{"compound": "monoclinic In₅NAs₃Sb", "space_group": "Cm", "method": "r2SCAN", "unit-cell volume [Å³]": 530.6, "number of atoms in the cell": 20, "volume per atom [Å³]": 26.53}
{"compound": "orthorhombic TaVN₂", "space_group": "Pmm2", "method": "PBEsol", "unit-cell volume [Å³]": 38.26, "number of atoms in the cell": 4}
{"compound": "SrY2ZnO5", "space_group": "Pna21", "method": "r2SCAN", "unit-cell volume (36 atoms) [Å³]": 482.8, "volume per atom [Å³]": 13.41}
{"compound": "tetragonal La₄Sb₃Cl", "space_group": "I4/mmm", "method": "r2SCAN+rVV10", "unit-cell volume [Å³]": 525.1, "number of formula units Z": 2}
{"compound": "Li2VO(P2O7)", "space_group": "P21/c", "method": "r2SCAN+U", "unit-cell volume (52 atoms) [Å³]": 569.4}
{"compound": "tetragonal Mg₆CdAl", "space_group": "P4/mmm", "method": "PET-OMAD-S (machine-learned potential)", "unit-cell volume (Z = 1) [Å³]": 167.1, "volume per atom [Å³]": 20.89}
{"compound": "orthorhombic Ca₃GeF₂", "space_group": "Cmcm", "method": "r2SCAN", "unit-cell volume [Å³]": 515.2, "number of atoms in the cell": 24}
{"compound": "monoclinic BaGa₄Se₇", "space_group": "Pc", "method": "PBE+D3", "unit-cell volume [Å³]": 626.4, "number of atoms in the cell": 24}
{"compound": "trigonal Ba₈Bi₁₅AsO₄₈", "space_group": "P312", "method": "r2SCAN", "unit-cell volume (Z = 1) [Å³]": 1243, "volume per atom [Å³]": 17.27}
{"compound": "rock-salt NaCl", "method": "LDA", "unit-cell volume [Å³]": 163.2, "number of atoms in the cell": 8}
{"compound": "tetragonal Sc₅Pt₂₆Te₁₀", "space_group": "I4̄", "method": "r2SCAN", "unit-cell volume [Å³]": 1693, "number of formula units Z": 2}
{"compound": "triclinic Na₃LiW₂O₈", "space_group": "P1", "method": "r2SCAN", "unit-cell volume [Å³]": 172.9, "number of atoms in the cell": 14}
{"compound": "Rb2AlGaS4", "space_group": "C2", "method": "r2SCAN", "unit-cell volume [Å³]": 517.7, "number of formula units Z": 2, "volume per atom [Å³]": 32.36}
{"compound": "trigonal AlBNP", "space_group": "P3m1", "method": "LDA", "unit-cell volume [Å³]": 103.1, "number of atoms in the cell": 8}
{"compound": "Ti3NbFe6Sb4", "space_group": "Cmm2", "method": "r2SCAN", "unit-cell volume [Å³]": 437.9, "number of formula units Z": 2, "volume per atom [Å³]": 15.64}
{"compound": "AuNbP2", "space_group": "R-3m", "method": "PET-MAD-S 1.6 (machine-learned potential)", "remark": "doubtful: it relaxed to a cell whose proportions differ from the given one's by over 8%", "unit-cell volume (hexagonal axes) [Å³]": 203.6, "number of formula units Z": 3, "volume per atom [Å³]": 16.96}
{"compound": "tetragonal K₂MoOF₅", "space_group": "I4mm", "method": "WC", "unit-cell volume (18 atoms) [Å³]": 288.6}
{"compound": "orthorhombic Ca₂Nb₂SnGe", "space_group": "Cmcm", "method": "r2SCAN", "unit-cell volume (24 atoms) [Å³]": 563.1}
{"compound": "tetragonal Cu₂NF", "space_group": "P4̄m2", "method": "PET-MAD-S 1.6 (machine-learned potential)", "unit-cell volume [Å³]": 45.89, "number of atoms in the cell": 4}
{"compound": "La7Pd3", "space_group": "P63mc", "method": "r2SCAN", "unit-cell volume [Å³]": 616.0, "number of atoms in the cell": 20}
{"compound": "tetragonal MoHfFeAl", "space_group": "P4mm", "method": "PBEsol", "unit-cell volume [Å³]": 60.96, "number of atoms in the cell": 4, "volume per atom [Å³]": 15.24}
{"compound": "trigonal SiGe₃", "space_group": "P3m1", "method": "PBE", "unit-cell volume [Å³]": 184.5, "number of formula units Z": 2}
{"compound": "cubic Pb2ScNbO6", "space_group": "Fm-3m", "method": "PET-OMat-S (machine-learned potential)", "unit-cell volume [Å³]": 555.5, "number of atoms in the cell": 40}
{"compound": "monoclinic Sr₈P₅", "space_group": "C2/m", "method": "r2SCAN+rVV10", "unit-cell volume (Z = 2) [Å³]": 974.2}